CoCuLaP$_2$ (I$\bar{4}$m2) by r2SCAN → distance to the convex hull 75 meV atom⁻¹, crystal binding energy relative to isolated atoms 4.72 eV/atom, total DOS at the Fermi energy 0.34 per eV per atom, unenhanced Sommerfeld coefficient γ 4.00 mJ/(mol K²), mass per unit volume 6.42 g/cm^3
Ga$_6$LaY (P4/mmm) by r2SCAN → distance to the convex hull 143 meV atom⁻¹, crystal binding energy relative to isolated atoms 3.63 eV/atom, total DOS at the Fermi energy 0.49 per eV per atom, unenhanced Sommerfeld coefficient γ 9.12 mJ/(mol K²), mass per unit volume 6.51 g/cm^3